With GGA-PBEsol, we obtain for monoclinic LiAgTa2Te6 [C2/m, monoclinic] a unit cell volume (20 atoms) of 493.6 Å³.

With r2SCAN+rVV10, we obtain for Pr4O3I4 [Pmm2] a unit cell volume of 305.7 Å³, a number of formula units Z of 1 and a volume per atom of 27.79 Å³.

With r²SCAN, we obtain for ZrHfSi2 [Pmmm] a unit cell volume of 71.68 Å³ and a number of formula units Z of 1.

Calculations on RbCaF3 [Pm-3m] with GGA-PBEsol yield a unit cell volume (Z = 1) of 87.31 Å³ and a volume per atom of 17.46 Å³.